Computed values

According to MS1, BaSrHfS4 (space group P21/m) has a hole effective mass mh* harmonically averaged over directions of 1.490 m_0.
At the DFT-r2SCAN level, BaSr3O8 (space group Pmm2, no. 25) shows a hole effective mass mh* harmonically averaged over directions of 2.285 m_0 and a median ħω of optical transitions of 9.926 eV.
At the TASK level, Cu2InBTe4 (space group I-4, no. 82) shows a hole effective mass mh* harmonically averaged over directions of 0.241 m_0.
According to DFT-PBEsol, BaSr3Bi2O (space group Immm, no. 71) has a hole effective mass mh* harmonically averaged over directions of 0.183 m_0, a Hill shear modulus of 24.08 GPa, a VRH Young's modulus of 60.08 GPa, a highest zone-center phonon frequency of the computed cell of 278.2 1/cm, a Poisson's ratio (Voigt–Reuss–Hill average) of 0.248 and a longitudinal sound velocity vl (polycrystalline) of 3.425 km s⁻¹.
At the DFT-r2SCAN level, Cs2MnF2Cl4 (space group I4/mmm, no. 139) (remark: doubtful) shows a hole effective mass mh* harmonically averaged over directions of 1.562 m_0.
At the LAK level, Ag2HfSO6 (space group Fm-3m, no. 225) (at 10 GPa) (remark: doubtful) shows a hole effective mass mh* harmonically averaged over directions of 3.803 m_0.
At the DFT-PBEsol level, Rb4Li4TeSe3 (space group I4mm, no. 107) shows a hole effective mass mh* harmonically averaged over directions of 0.846 m_0, a Hill shear modulus of 13.24 GPa, a VRH Young's modulus of 33.08 GPa, a highest zone-center phonon frequency of the computed cell of 363.4 1/cm, a ΔH_mix relative to RbLiTe (P4/nmm) and RbLiSe (P4/nmm) of 9.726 meV per atom and a Poisson's ratio (Voigt–Reuss–Hill average) of 0.249.
At the DFT-r2SCAN level, Ba4YSbO8 (space group Cmmm) shows a hole effective mass mh* harmonically averaged over directions of 3.146 m_0.
According to DFT-PBEsol, Y2AlGaO6 (space group P21/c, no. 14) has a hole effective mass mh* harmonically averaged over directions of 1.155 m_0, a Hill shear modulus of 101.1 GPa, a VRH Young's modulus of 259.5 GPa, a highest zone-center phonon frequency of the computed cell of 683.6 1/cm, a ΔH_mix relative to YGaO3 (Pnma) and YAlO3 (Pnma) of 3.731 meV per atom and a Poisson's ratio (Voigt–Reuss–Hill average) of 0.283.
At the r²SCAN+D3(BJ)-ATM level, Na2CdSnO4 (space group I-4, no. 82) (remark: doubtful) shows a hole effective mass mh* harmonically averaged over directions of 1.306 m_0.
According to MVS, Mg2HgSe3 (space group Cc) (remark: doubtful) has a hole effective mass mh* harmonically averaged over directions of 0.529 m_0.
At the vdW-DF3-opt2 level, NaGaGeSe2S2 (space group C2, no. 5) shows a hole effective mass mh* harmonically averaged over directions of 0.767 m_0 and a ΔH_mix relative to NaGaGeS4 (I-4) and NaGaGeSe4 (I-4) of -2.898 meV per atom.
According to PBEsol+D3(BJ), Mg3ZnSe4 (space group R-3m, no. 166) has a hole effective mass mh* harmonically averaged over directions of 0.565 m_0.
At the vdW-DF level, Li3WO3H3 (space group R3, no. 146) (remark: doubtful) shows a hole effective mass mh* harmonically averaged over directions of 4.499 m_0.
According to DFT-PBEsol, Ni2TaPO7 (space group Cm, no. 8) (remark: not the ground state) has a hole effective mass mh* harmonically averaged over directions of 3.899 m_0, a Hill shear modulus of 44.83 GPa, a VRH Young's modulus of 120.4 GPa, a largest single-site spin moment (m_max) of 1.585 μ_B, a Poisson's ratio (Voigt–Reuss–Hill average) of 0.343 and a longitudinal sound velocity vl (polycrystalline) of 5.733 km s⁻¹.
According to DFT-PBEsol, CuScSiTe4 (space group I-4, no. 82) has a hole effective mass mh* harmonically averaged over directions of 1.273 m_0, a C11 of 38.68 GPa, a C12 of 18.64 GPa, a C13 of 26.94 GPa and a C33 of 30.57 GPa.
According to TASK, PdSe2Br2Cl4 (space group P-1, no. 2) has a hole effective mass mh* harmonically averaged over directions of 1.628 m_0.
According to DFT-PBEsol, KAuSe (space group Cmcm, no. 63) has a hole effective mass mh* harmonically averaged over directions of 0.721 m_0.
At the HISS level, CH7P7O4 (space group Pc, no. 7) (-1% biaxial strain in the (100) plane) (remark: doubtful) shows a hole effective mass mh* harmonically averaged over directions of 1.496 m_0.
According to DFT-r2SCAN, NaCaAs (space group F-43m, no. 216) (remark: doubtful) has a hole effective mass mh* harmonically averaged over directions of 2.755 m_0.
At the N12 level, NaCaP (space group F-43m, no. 216) (remark: doubtful) shows a hole effective mass mh* harmonically averaged over directions of 3.544 m_0.
At the r²SCAN+D3(BJ) level, AgBC4PN3 (space group R3m) (remark: doubtful) shows a hole effective mass mh* harmonically averaged over directions of 2.267 m_0.
At the DFT-r2SCAN level, HgSnS (space group P3m1, no. 156) (remark: doubtful: the gap is so narrow that the bands may be inverted) shows a hole effective mass mh* harmonically averaged over directions of 0.436 m_0.
At the MGGAC level, ZrSiS4 (space group I41/a, no. 88) shows a hole effective mass mh* harmonically averaged over directions of 0.622 m_0.